Calculated properties

1. Ga1 Ni2 Y2 in Immm, (010) surface plane, d_slab = 10.6 Å: HSE06 work function 3.44 eV
2. Ni16SnSi15O48 in P1: r2SCAN+U electron mass in the lightest direction 48.28 mₑ, electrons' distance to the next band at their edge 0.06 eV, electrons' least distance to the next band, among the states near their edge 0.02 eV, distance from the electrons' edge to the other spin's 0.01 eV, hole mass in the lightest direction 4.83 mₑ, holes' distance to the next band at their edge 0.16 eV
3. amorphous In55Sn45 oxide: r2SCAN with HSE06's shift (remark: a learned potential made the glass) refractive index at 633 nm 2.094
4. Cu2V6O15 in P-1: r2SCAN volume 11.5 Å³/atom